DFT-r2SCAN run on trigonal Al2C2Hf3Ta (P3m1) finished: Fermi-level density of states = 0.31 per eV per atom
DFT-r2SCAN run on rhombohedral Au2La2Pd15 (R-3m) finished: Fermi-level density of states = 1.04 per eV per atom
DFT-r2SCAN run on HfVIr (Imma) finished: Fermi-level density of states = 0.58 per eV per atom
r2SCAN+rVV10 run on monoclinic AsSSn4Te2 (P2/m) finished: Fermi-level density of states = 0.33 per eV per atom
DFT-r2SCAN run on orthorhombic Ag4Zn (Immm) finished: Fermi-level density of states = 0.26 per eV per atom
DFT-r2SCAN run on NaCrAsO (Pmma) finished: Fermi-level density of states = 0.32 per eV per atom
DFT-r2SCAN run on tetragonal Be4Pt5Ti (P4/mmm) finished: Fermi-level density of states = 0.22 per eV per atom
DFT-r2SCAN run on cubic Ni2Zn20Zr (Fd-3m) finished: Fermi-level density of states = 0.29 per eV per atom
DFT-r2SCAN run on tetragonal ScW (P4/nmm) finished: Fermi-level density of states = 0.72 per eV per atom
DFT-r2SCAN run on trigonal BiInO6Ru (P-31c) finished: Fermi-level density of states = 0.18 per eV per atom
r2SCAN+rVV10 run on monoclinic Se5SnY6 (C2/m) finished: Fermi-level density of states = 0.39 per eV per atom
DFT-r2SCAN run on tetragonal AlMo4Nb5 (P4/mmm) finished: Fermi-level density of states = 0.48 per eV per atom
DFT-r2SCAN run on orthorhombic Ir2NiW (Pmmm) finished: Fermi-level density of states = 0.84 per eV per atom
DFT-r2SCAN run on orthorhombic Co3Ir (Pnma) finished: Fermi-level density of states = 0.74 per eV per atom
DFT-r2SCAN run on tetragonal AgGe4Pd3Sr2 (P-4m2) finished: Fermi-level density of states = 0.46 per eV per atom
DFT-r2SCAN run on orthorhombic Mo3Si2V3 (Pmm2) finished: Fermi-level density of states = 0.37 per eV per atom